Compound; Symmetry; Method; Remark; Result
RbEuAsS3; P21/c; r²SCAN+rVV10; -; "energy above hull 12 meV/atom; cohesive energy 3.95 eV/atom; density 4.32 g/cm³"
PmH₂Br; P3̄m1, trigonal; r²SCAN+rVV10; 4f levels left out; "energy above hull 0.0 meV/atom; density 5.54 g/cm³"
Cd₂Cs₂Po₂S; C2/m, monoclinic; r²SCAN+rVV10; -; "energy above hull 4 meV/atom; cohesive energy 2.64 eV/atom; density 5.81 g/cm³; formation energy with spin-orbit coupling -0.850 eV/atom"
Sc3CSF; P21/m; r²SCAN; -; "energy above hull 91 meV/atom; cohesive energy 5.84 eV/atom; density 3.54 g/cm³"